First-principles data

* Cu<sub>2</sub>NiSnO<sub>4</sub> (copper nickel tin oxide) [C2/m]: DFT (r2SCAN) total spin moment per formula unit 0.00 μB